{"compound": "amorphous Si39Mg35B26 oxynitride with 22% N", "method": "r2SCAN+rVV10", "remark": "a learned potential made the glass", "average bond distance [Å]": 1.781, "formation energy per atom (E_form) [eV atom⁻¹]": -2.443}